DFT results

Y2GaGe [Amm2] / r2SCAN meta-GGA / electrons per atom (filled shells, Y 4d): 2.0 / band centre from the Fermi level (filled shells, Y 4d): -1.84 eV / electrons per atom (filled shells, Ga 4s): 1.1 / band centre from the Fermi level (filled shells, Ga 4s): -6.35 eV / electrons per atom (filled shells, Ga 4p): 2.3 / band centre from the Fermi level (filled shells, Ga 4p): -2.22 eV
Bi2ZrO5 [Pnma] / r2SCAN meta-GGA / electrons per atom (filled shells, O 2p): 5.0 / band centre from the valence band top (filled shells, O 2p): -3.11 eV
Ca4In3 [R-3m] / r2SCAN meta-GGA / electrons per atom (filled shells, In 5s): 1.6 / band centre from the Fermi level (filled shells, In 5s): -5.18 eV / electrons per atom (filled shells, In 5p): 3.0 / band centre from the Fermi level (filled shells, In 5p): -1.23 eV
NbAu8Al2 [C2/m] / r2SCAN meta-GGA / electrons per atom (filled shells, Nb 4d): 4.4 / band centre from the Fermi level (filled shells, Nb 4d): -2.34 eV / electrons per atom (filled shells, Au 5d): 9.7 / band centre from the Fermi level (filled shells, Au 5d): -4.97 eV / electrons per atom (filled shells, Al 3p): 2.4 / band centre from the Fermi level (filled shells, Al 3p): -4.63 eV
BaPdAuGa2 [P4/nmm] / r2SCAN meta-GGA / electrons per atom (filled shells, Ga 4s): 1.4 / band centre from the Fermi level (filled shells, Ga 4s): -6.12 eV / electrons per atom (filled shells, Ga 4p): 2.3 / band centre from the Fermi level (filled shells, Ga 4p): -2.74 eV
SrAg2Al [Pnma] / r2SCAN meta-GGA / electrons per atom (filled shells, Ag 4d): 9.8 / band centre from the Fermi level (filled shells, Ag 4d): -5.27 eV / electrons per atom (filled shells, Al 3p): 3.0 / band centre from the Fermi level (filled shells, Al 3p): -2.22 eV
LaCoGe [Pnma] / r2SCAN meta-GGA / electrons per atom (filled shells, Ge 4s): 1.4 / band centre from the Fermi level (filled shells, Ge 4s): -8.64 eV / electrons per atom (filled shells, Ge 4p): 3.0 / band centre from the Fermi level (filled shells, Ge 4p): -2.65 eV
Ca3Ni2P3 [Cmcm] / r2SCAN meta-GGA / electrons per atom (filled shells, Ni 3d): 9.0 / band centre from the Fermi level (filled shells, Ni 3d): -1.75 eV / electrons per atom (filled shells, P 3p): 4.3 / band centre from the Fermi level (filled shells, P 3p): -3.42 eV
orthorhombic Na2Fe(PO4)F / r²SCAN+U / electrons per atom (filled shells, F 2p): 5.8 / band centre from the valence band top (filled shells, F 2p): -5.06 eV
(C6H10N2)Br2 [P-1] / r²SCAN+rVV10 / electrons per atom (filled shells, C 2p): 2.8 / band centre from the valence band top (filled shells, C 2p): -4.80 eV / electrons per atom (filled shells, H 1s): 0.6 / band centre from the valence band top (filled shells, H 1s): -6.72 eV / electrons per atom (filled shells, N 2p): 3.9 / band centre from the valence band top (filled shells, N 2p): -7.97 eV
Tl2BiW3O12 [R-3m] / r2SCAN meta-GGA / electrons per atom (filled shells, Bi 6p): 1.1 / band centre from the Fermi level (filled shells, Bi 6p): -5.12 eV / electrons per atom (filled shells, W 5d): 3.0 / band centre from the Fermi level (filled shells, W 5d): -5.61 eV / electrons per atom (filled shells, O 2p): 4.8 / band centre from the Fermi level (filled shells, O 2p): -3.75 eV
Sc6Rh5Ga [Immm] / r2SCAN meta-GGA / electrons per atom (filled shells, Ga 4p): 2.6 / band centre from the Fermi level (filled shells, Ga 4p): -2.62 eV